DFT results

compound  space group  system  method  remark  result  observed
SbAlO₃  #160  -  vdW-DF3-opt2  -  calculated direct band gap 3.007 eV  -
tetragonal Ga₂AsP(100) [zincblende (110)] grown on orthorhombic SrSnO₃(010), coincidence cell 4  -  -  r²SCAN+rVV10  -  interface separation energy 1.31 J/m2; shortest interatomic distance across the interface 1.91 angstrom; interfacial dipole 0.832 eV  -
CsNa₂Be₆B₅O₁₅  #5  temp. 300 K  r2SCAN  -  b-direction phonon thermal conductivity k_ph 1.8 W/m-K; κ_L along c 1.7 W/m-K  -
nickel manganese palladium sulfide NiMnPdS₄  #74  -  r2SCAN  -  volume 16.7 A^3/atom  -
YCeS₂F₂  #99  -  r2SCAN  -  Ce 5d orbital occupancy per atom 1.3; barycentre of the filled part of the Ce 5d band referenced to the Fermi energy -4.48 eV; Ce 4f orbital occupancy per atom 1.2; barycentre of the filled part of the Ce 4f band referenced to the Fermi energy -0.51 eV; Y 4d orbital occupancy per atom 1.2; barycentre of the filled part of the Y 4d band referenced to the Fermi energy -4.48 eV  -
Ru-Co-Cu compound RuCo₅Cu₂  #187  -  r2SCAN  -  magnetic moment per atom 1.18 μB/atom  -
scandium hafnium gold nitride Sc₂HfAuN  #123  -  r2SCAN  -  closest Sc–N contact distance 2.18 angstrom; closest Hf–N contact distance 2.20 angstrom; closest Hf–Au contact distance 3.08 angstrom  -
Cu2O  Fd-3m  -  r2SCAN  -  E_form -0.27 eV atom⁻¹  Cu2O (Pn-3m): formation enthalpy -169 kJ/mol (298 K)
calcium silver copper silicide CaAgCuSi₂  #119  (100) surface, film thickness 6.2 Å  AM05  -  calculated bandgap 0.00 eV  -
Ba3Sr2N2S2  Cm  -  r²SCAN+SOC  -  E_form -1.35 eV atom⁻¹  -
GaAgSiS₄  #82  holmium substitutional on silver, at the chemical potential limit most favorable to the defect  r²SCAN with HSE06 band edges  -  energy of defect formation with the Fermi level at the gap centre 2.13 eV  -
Mn-Co-Zn compound MnCo₅Zn₆  #71  -  r2SCAN  -  average partial charge on manganese by Bader partitioning 0.46 e; average partial charge on cobalt by Bader partitioning -0.10 e; average partial charge on zinc by Bader partitioning 0.01 e  -
Ca-Ni-Zn compound CaNi₃Zn₈  #141  -  r2SCAN  -  magnetic moment per atom 0.00 μB/atom  -
Cu-Sn compound Cu₅Sn  #12  -  r2SCAN  -  magnetic moment per atom 0.00 μB/atom  -
cerium antimonide Ce₂Sb  #139  -  r2SCAN  -  magnetic moment per atom 1.07 μB/atom  -
AgMnP₂O₈  #2  -  r²SCAN+U  Some of its fitted couplings may be false, so none of these values can be relied on  Curie point T_c 127 K; magnetic transition temperature from mean-field theory (MFT) 171 K; asymptotic Curie temperature 171 K; magnon band width 80 meV  -
CaLuO₄B  #62  -  r2SCAN  -  root-mean-square displacement of boron atoms along a at 298 K 0.072 angstrom; root mean square displacement (RMSD) of B along the crystallographic b axis at 298 K 0.078 angstrom; 298 K rms displacement ⟨u_c²⟩^(1/2) of boron atoms 0.075 angstrom; root-mean-square displacement of oxygen atoms along a at 298 K 0.079 angstrom; root mean square displacement (RMSD) of O along the crystallographic b axis at 298 K 0.094 angstrom; 298 K rms displacement ⟨u_c²⟩^(1/2) of oxygen atoms 0.090 angstrom  -
B2NAs  P-4m2  -1.6% uniaxial strain along [001]  HSE06  -  calculated direct band gap 0.641 eV; total energy per atom referenced to zero strain 3.351 meV/atom; applied uniaxial stress (σ > 0 for tension) -6.932 GPa  -
Zr₅Sb₃S  #193  -  r2SCAN  -  width of the hyperbolic frequency range 0.00 eV; mean imaginary dielectric constant ε₂ due to interband transitions at wavelengths of 800 to 2500 nm 39  -
tetragonal AlInAs₂(100) [zincblende (110)] grown on orthorhombic Sr₂PdO₃(001)  -  -  r²SCAN+rVV10  -  interface separation energy 0.81 J/m2; shortest interatomic distance across the interface 1.80 angstrom; interfacial dipole 2.79 eV  -
Ti₂N (dititanium nitride)  #162  -  r2SCAN  -  incompressibility 212 GPa  -
Rb₆IBr₅  #12  -  r²SCAN+rVV10  -  conduction-band effective mass 0.38 m0  -
diamond cubic Si  Fd-3m  P on Si's site next to S on Si's site  HSE06  -  total magnetic moment in charge state +1 0 μ_B; total magnetic moment in charge state 0 1 μ_B  -
Cs₂SeBr₄Cl₂  #139  -  r²SCAN+rVV10  -  conduction-band effective mass 0.48 m0  -